{"formula": "tetragonal Mn₇SiO₁₂", "sg": "I4₁/acd, #142", "xc": "r2SCAN+U", "electron mass (in the ab plane) [m_e]": 2.0, "electron mass (along c) [m_e]": 3.2}
{"formula": "Cu2CdI4", "sg": "P-42m", "xc": "r2SCAN+rVV10", "electron mass (in the ab plane) [m_e]": 0.25, "electron mass (along c) [m_e]": 0.26}
{"formula": "monoclinic K₂Ce₂HfS₆", "sg": "C2/m, #12", "xc": "r2SCAN+rVV10", "electron mass (along b) [m_e]": 0.96, "electron mass (at 9° from [101]) [m_e]": 1.2, "electron mass (at 3° from [10−1]) [m_e]": 2.5}
{"formula": "BeSiO3", "sg": "Ibam", "xc": "r2SCAN", "electron mass (along b) [m_e]": 0.49, "electron mass (along c) [m_e]": 0.51, "electron mass (along a) [m_e]": 0.56}
{"formula": "YCuO3", "sg": "Pbcm", "xc": "r2SCAN", "electron mass (along c) [m_e]": 1.1, "electron mass (along a) [m_e]": 9.0, "electron mass (along b) [m_e]": 18}
{"formula": "KNpN2", "sg": "C2/m", "xc": "r2SCAN", "electron mass (along b) [m_e]": 2.7, "electron mass (at 12° from the normal to the bc plane) [m_e]": 6.8, "electron mass (at 12° from c) [m_e]": 12}
{"formula": "orthorhombic MnGaF₅", "sg": "Immm, #71", "xc": "r2SCAN+U", "electron mass (along a) [m_e]": 0.50, "electron mass (along b) [m_e]": 0.52, "electron mass (along c) [m_e]": 0.52}
{"formula": "monoclinic Na₂BiInTe₄", "sg": "P2/m, #10", "xc": "r2SCAN+rVV10", "electron mass (at 20° from a) [m_e]": 0.25, "electron mass (along b) [m_e]": 0.31, "electron mass (at 20° from the normal to the ab plane) [m_e]": 0.39}